Computed values

Ti2B (R3m) / r2SCAN+SOC / unit-cell volume (hexagonal axes, Z = 6) 238.7 Å³
K3SbSe3 (P213) / r2SCAN+rVV10 / unit-cell volume 915.3 Å³ / number of atoms in the cell 28
orthorhombic LiGaS2 / PBEsol / unit-cell volume 322.6 Å³ / number of formula units Z 4
La2YbSnO6 (R-3) / r2SCAN / unit-cell volume (hexagonal axes) 436.5 Å³ / number of formula units Z 3
Ta10Sb5As2Te (Pm) / r2SCAN+rVV10 / unit-cell volume 362.2 Å³ / number of formula units Z 1
KCaZrTaO6 (F-43m) / SevenNet-l3i5 (machine-learned potential) / unit-cell volume (40 atoms) 551.1 Å³ / volume per atom 13.78 Å³
SnSi6C3Ge4 (Imm2) / PET-OMAD-S (machine-learned potential) / unit-cell volume 465.4 Å³ / number of atoms in the cell 28
Zr4Cr2Ti5Mn (Amm2) / HISS / unit-cell volume (24 atoms) 418.6 Å³
CaCu3In2 (Cmcm) / r2SCAN / unit-cell volume (24 atoms) 463.2 Å³
In2AsSe (P4/mmm) / r2SCAN / unit-cell volume (Z = 1) 94.92 Å³
CuPt-ordered In2PAs / HISS / unit-cell volume (hexagonal axes) 318.0 Å³ / number of formula units Z 3
PuHSe (P-6m2) / r2SCAN / unit-cell volume 53.37 Å³ / number of formula units Z 1
In5C3N (P63mc) / r2SCAN / unit-cell volume 301.6 Å³ / number of atoms in the cell 18
KNO3 (P-421m) / PBE / unit-cell volume 153.7 Å³ / number of atoms in the cell 10 / volume per atom 15.37 Å³
BaNiIrCu (R3m) / r2SCAN / unit-cell volume (hexagonal axes, 12 atoms) 251.8 Å³
Pb5SSe4 (R3m) / HSE06 / unit-cell volume (hexagonal axes) 1135 Å³ / number of formula units Z 3